Calculations on S4SnTe (C2/m) with HSE06+D3 yield a unit-cell volume (12 atoms) of 289.8 Å³.